First-principles data

When RbH₂SBr (space group No. 51) is calculated with r2SCAN+rVV10, the hole effective mass along [001] is 1.1 m₀, the mh* along b is 1.6 m₀ and the effective mass of holes in the a direction is 8.0 m₀. When orthorhombic copper zinc silicon selenide is calculated with r2SCAN, the effective mass of holes in the a direction is 0.33 m₀, the hole effective mass along [001] is 1.7 m₀ and the mh* along b is 2.2 m₀. We ran r2SCAN+U on ScMoO₂ (scandium molybdenum oxide) (space group No. 15) and found that its hole effective mass along [001] is 0.41 m₀, its mh* along b is 1.2 m₀ and its mh* normal to the bc plane is 12 m₀. We ran r2SCAN+U on AlWO4 (space group P21/c) and found that its mh* along b is 4.5 m₀, its hole effective mass mh* at 4° from [001] is 5.7 m₀ and its hole effective mass at 4° from the normal to the bc plane is 38 m₀.